Simulation summary

When 1T-nickel ditelluride [P-3m1] is calculated with r²SCAN+rVV10, the E$_{f}$ is -0.24 eV atom⁻¹. In experiments on NiTe2 (P-3m1), the formation enthalpy is -21 kcal/mol (298 K).
We ran MACE-MPA-0 (machine-learned potential) on Ge$_{4}$TiW [P4/mmm] and found that its E$_{f}$ is -0.12 eV atom⁻¹.
We ran LDA on Pb$_{3}$S$_{4}$Y [Pm-3m] and found that its E$_{f}$ is -0.93 eV atom⁻¹.
We ran r²SCAN+D4 on GaF (gallium monofluoride) [P4/nmm] and found that its E$_{f}$ is -1.63 eV atom⁻¹.
We ran r²SCAN+rVV10 on LiS$_{2}$Sm [R-3m] and found that its E$_{f}$ is -2.09 eV atom⁻¹.
We ran AM05 on CMoNNb [P3m1] and found that its E$_{f}$ is -0.61 eV atom⁻¹.
When AgI [Fm-3m] is calculated with r²SCAN+D4, the E$_{f}$ is -0.27 eV atom⁻¹. When AgI (phase not stated) is measured, the formation enthalpy is -62.3 kJ/mol (298 K).
We ran r²SCAN+rVV10 on Se$_{4}$TiTl$_{4}$ [P2$_{1}$/c] and found that its E$_{f}$ is -0.76 eV atom⁻¹.